crystal  space group  functional  result
Ga6SeS5  Cm, No. 8  PBE+D3(BJ)  cell volume (24 atoms) 534.9 Å³; volume per atom 22.29 Å³
thallium mercury selenide Tl2Hg3Se4  C2/c, No. 15  PBE+D3  cell volume 999.4 Å³; number of formula units Z 4; volume per atom 27.76 Å³
AmOCl  P4/nmm, No. 129  DFT (PBEsol)  cell volume (6 atoms) 103.3 Å³; volume per atom 17.22 Å³
Nb4P3N  Pmm2, No. 25  r2SCAN+rVV10  cell volume 117.0 Å³; number of formula units Z 1; volume per atom 14.63 Å³
EuTiO3  Pm-3m  DFT (PBE)  cell volume 60.50 Å³; number of formula units Z 1
rhenium titanium selenide ReTiSe4  Cmmm, No. 65  OFR2  cell volume 254.4 Å³; number of atoms in the cell 12
SrCaSc2P2O2  Pm  hybrid DFT (HSE06)  cell volume 181.4 Å³; number of formula units Z 1
Ca4As2Se  P-6m2, No. 187  DFT (r2SCAN)  cell volume 259.1 Å³; number of formula units Z 1; volume per atom 37.02 Å³
barium tin tungsten oxide BaSnWO6  P312, No. 149  hybrid DFT (HSE06)  cell volume (9 atoms) 141.6 Å³
strontium calcium lead oxide SrCaPb4O10  P1, No. 1  hybrid DFT (HSE06)  cell volume (16 atoms) 239.8 Å³; volume per atom 14.99 Å³
B3AlP4  P3m1, No. 156  DFT (PBEsol)  cell volume 107.4 Å³; number of atoms in the cell 8
Pt2Te2Se  R-3m, No. 166  DFT (r2SCAN)  cell volume (hexagonal axes, Z = 6) 726.3 Å³
Zn3Ge  Immm  DFT (r2SCAN)  cell volume (Z = 2) 129.7 Å³
yttrium scandium tin nitride YSc2SnN  P4/mmm, No. 123  DFT (r2SCAN)  cell volume 95.65 Å³; number of formula units Z 1
MnSbSe4  C2/m  r2SCAN+rVV10  cell volume 287.0 Å³; number of atoms in the cell 12
SmLu2Bi3  P-3m1  DFT (r2SCAN)  cell volume (6 atoms) 185.5 Å³
PtI2Cl2  Cmmm, No. 65  r2SCAN+rVV10  cell volume (10 atoms) 277.9 Å³
Hf2Si6C7Ge  P3m1, No. 156  MACE-MPA-0 (machine-learned potential)  cell volume (16 atoms) 206.1 Å³
Zr-Ir-Pd-Al compound ZrIrPdAl  F-43m, No. 216  r2SCAN+D3(BJ)-ATM  cell volume (Z = 4) 257.1 Å³
Pb6S2SeTe3  C2/m  DFT (PBEsol)  cell volume 715.8 Å³; number of formula units Z 2
cesium rubidium gold iodide Cs3Rb3Au4I2  C2/m, No. 12  MACE-MPA-0 (machine-learned potential)  cell volume 1178 Å³; number of formula units Z 2
stolzite (PbWO4)  -  B3LYP  cell volume 379.7 Å³; number of atoms in the cell 24
hafnium molybdenum nitride Hf2Mo2N  P3, No. 143  DFT (r2SCAN)  cell volume (30 atoms) 467.1 Å³; volume per atom 15.57 Å³
LaI2  I4/mmm  DFT (r2SCAN)  cell volume (Z = 2) 229.7 Å³; volume per atom 38.28 Å³
Pa3Sb4  I-43d  r2SCAN+rVV10  cell volume (28 atoms) 768.0 Å³
sodium bismuth hafnium oxide NaBiHf2O6  P4mm, No. 99  DFT (PBE)  cell volume (10 atoms) 142.6 Å³
Mg2GeO4  Pnma, No. 62  DFT (r2SCAN)  cell volume (Z = 4) 304.6 Å³
chalcopyrite CuAlTe2  -  DFT (r2SCAN)  cell volume (16 atoms) 437.9 Å³
titanium tantalum niobium carbide TiTaNb2C4  I-4m2, No. 119  DFT (r2SCAN)  cell volume (16 atoms) 175.3 Å³
LiCd2InSe2S2  Fmm2, No. 42  rMS-RPBEl  cell volume (Z = 4) 856.8 Å³; volume per atom 26.77 Å³
ZnTiBi2  P3m1  PET-OMAD-S (machine-learned potential)  cell volume 109.4 Å³; number of atoms in the cell 4; volume per atom 27.34 Å³
calcium iron molybdenum oxide Ca2FeMoO6  Fm-3m, No. 225  DFT (PBEsol)  cell volume 469.2 Å³; number of formula units Z 4